When SrCo(SeO4)2 (R-3, rhombohedral) (300 K) is calculated with r2SCAN+U, the 3rd-order/2nd-order force ratio in percent for thermal displacements with classical statistics is 15, the four-phonon scattering as a percentage of all scattering of heat-carrying phonons is 19 and the coherences' conductivity κ_C as a percentage of total lattice thermal conductivity is 26.
When C15H13NO5S (P-1, triclinic) is calculated with r2SCAN+rVV10, the nitrogen 2p occupation number per atom is 1.9, the barycentre of the filled part of the N 2p band referenced to the valence band edge E_v is -8.50 eV, the sulfur 3p occupation number per atom is 2.7 and the barycentre of the filled part of the S 3p band referenced to the valence band edge E_v is -5.07 eV.
We ran r2SCAN on Ti3Ni5P4 (Pm, monoclinic) and found that its K_0 is 200 GPa.
We ran r2SCAN+D3(BJ) on selenium replacing bromine (Se_Br) in RhTe6Br3 (R-3c, rhombohedral) (1 of 12 replaced) and found that its substitution energy is 1.59 eV.
We ran r2SCAN on Mg4TiPt5 (P4/mmm, tetragonal) and found that its DOS(E_F) is 0.40 per eV per atom.
We ran SevenNet-l3i5+D3(BJ) (machine-learned potential) on a sheet of ordered BiSbS0.5Te2.5 (Cm, monoclinic) (1L) and found that its cleaving energy is 0.42 J m-2.
When MoNiP8 (P-31c) is calculated with r2SCAN (remark: metallic, and in good metals electrons carry most of the heat), the K/μ is 1.28, the compressional wave velocity is 8.10 km s⁻¹, the transverse acoustic velocity is 5.01 km s⁻¹, the average sound velocity is 5.53 km s⁻¹, the Debye temperature θ_D is 671 K and the minimum lattice thermal conductivity is 1.7 W/mK.
When MgPt2Al (P4/mmm, tetragonal) is calculated with LDA, the average volume per atom is 14.5 Å3/atom.
We ran r2SCAN on Ti2Se (Pnma, orthorhombic) and found that its elastic shear modulus is 75.4 GPa, its modulus of elasticity is 191 GPa, its Poisson ratio is 0.27, its density is 5.96 g/cc, its K is 136 GPa and its universal anisotropic index is 0.17.
We ran r2SCAN on MgTlInCl4 (Cm, monoclinic) and found that its maximum phonon frequency at Γ (simulation cell) is 291.6 cm-1 and its energy of mixing ΔE_mix (reference states: MgTl2Cl4 and MgIn2Cl4, both in space group C2/m) is 3.044 meV/atom.
We ran r2SCAN on BaGa2As2O7 (R32, rhombohedral) and found that its electron eff. mass (ab plane) is 1.4 m₀ and its electron effective mass along c is 7.8 m₀.
When Ba6BiP3 (P21/m) is calculated with HSE06, the computed electronic band gap is 0.97 eV.